{"compound": "Eu2TiF8", "space_group": "C2/m", "method": "r2SCAN", "formation enthalpy [eV per atom]": -4.0}
{"compound": "Sr3Zn4Ge2 (strontium zinc germanide)", "space_group": "#12", "method": "r2SCAN", "formation enthalpy [eV per atom]": -0.5}
{"compound": "CaZrP2O8", "space_group": "C2/m", "method": "r2SCAN", "formation enthalpy [eV per atom]": -3.1}
{"compound": "ScVFe4 intermetallic", "space_group": "#216", "method": "r2SCAN", "formation enthalpy [eV per atom]": -0.1}
{"compound": "CaGa2Sb2 (calcium gallium antimonide)", "space_group": "#166", "method": "r²SCAN+rVV10", "formation enthalpy [eV per atom]": -0.5}
{"compound": "ZrWAl intermetallic", "space_group": "#166", "method": "r2SCAN", "formation enthalpy [eV per atom]": -0.3}
{"compound": "Ga7Gd24BO48", "space_group": "#8", "method": "r2SCAN", "formation enthalpy [eV per atom]": -3.4}
{"compound": "Lu(IO3)3", "space_group": "P21/c", "method": "r2SCAN", "formation enthalpy [eV per atom]": -1.0, "observed": "Lu(IO3)3 (phase not stated): formation enthalpy -1339 kJ/mol (298.15 K)"}
{"compound": "Sr5V2N6 (strontium vanadium nitride)", "space_group": "#15", "method": "r2SCAN", "formation enthalpy [eV per atom]": -1.2}
{"compound": "BaCu2Si (barium copper silicide)", "space_group": "#166", "method": "MACE-MPA-0 (machine-learned potential)", "formation enthalpy [eV per atom]": -0.3}
{"compound": "Ti3Zn2Ga intermetallic", "space_group": "#123", "method": "LDA", "remark": "doubtful: it includes the strain energy of another functional's geometry", "formation enthalpy [eV per atom]": -0.3}
{"compound": "U2Fe12P7 (uranium iron phosphide)", "space_group": "#174", "method": "r2SCAN", "formation enthalpy [eV per atom]": -0.5}
{"compound": "W2AlSb3 (tungsten aluminum antimonide)", "space_group": "#115", "method": "MACE-MPA-0 (machine-learned potential)", "formation enthalpy [eV per atom]": 0.3}
{"compound": "α-titanium aluminum carbide 312", "method": "r²SCAN+rVV10", "formation enthalpy [eV per atom]": -0.9}
{"compound": "Co2Al4O9 (cobalt aluminum oxide)", "space_group": "#165", "method": "r2SCAN", "formation enthalpy [eV per atom]": -2.6}
{"compound": "TaW3N4 (tantalum tungsten nitride)", "space_group": "#35", "method": "PBEsol", "formation enthalpy [eV per atom]": -0.6}
{"compound": "Ba2InAlO5 (barium indium aluminum oxide)", "space_group": "#74", "method": "r2SCAN", "formation enthalpy [eV per atom]": -2.8}
{"compound": "CuTi2As3 (copper titanium arsenide)", "space_group": "#115", "method": "PBEsol", "formation enthalpy [eV per atom]": -0.6}
{"compound": "La2ScTe (lanthanum scandium telluride)", "space_group": "#67", "method": "PBEsol", "formation enthalpy [eV per atom]": -0.4}
{"compound": "K4CrNp3S8 (potassium chromium neptunium sulfide)", "space_group": "#166", "method": "r²SCAN+rVV10", "formation enthalpy [eV per atom]": -1.7}
{"compound": "Zr2PdNi3Al2", "space_group": "P3m1", "method": "MACE-MPA-0 (machine-learned potential)", "formation enthalpy [eV per atom]": -0.7}
{"compound": "Na2PdSnSe4 (sodium palladium tin selenide)", "space_group": "#140", "method": "r2SCAN", "formation enthalpy [eV per atom]": -0.8}
{"compound": "Hf3AuCu2 intermetallic", "space_group": "#123", "method": "SevenNet-l3i5 (machine-learned potential)", "formation enthalpy [eV per atom]": -0.2}
{"compound": "Y3Co7Zn2 intermetallic", "space_group": "#166", "method": "r2SCAN", "formation enthalpy [eV per atom]": -0.2}
{"compound": "MoSi2-type CuHf2", "method": "revPBE+D3", "formation enthalpy [eV per atom]": -0.1}
{"compound": "Ba4SnP", "space_group": "P4/mmm", "method": "r2SCAN", "formation enthalpy [eV per atom]": -0.9}
{"compound": "SrCuMn2O5 (strontium copper manganese oxide)", "space_group": "#14", "method": "r²SCAN+U", "formation enthalpy [eV per atom]": -2.0}
{"compound": "Li2HgPb intermetallic", "space_group": "#123", "method": "r2SCAN", "formation enthalpy [eV per atom]": -0.3}
{"compound": "K2PbI4 (potassium lead iodide)", "space_group": "#74", "method": "PET-OMat-S (machine-learned potential)", "formation enthalpy [eV per atom]": -1.1}
{"compound": "bismuth indate", "space_group": "#55", "system": "spin-paired calculation", "method": "r²SCANh", "formation enthalpy [eV per atom]": -1.5}
{"compound": "TiSn2 intermetallic", "space_group": "#70", "method": "r2SCAN", "formation enthalpy [eV per atom]": -0.2}
{"compound": "RuIrPd2 intermetallic", "space_group": "#160", "method": "r2SCAN", "formation enthalpy [eV per atom]": 0.1}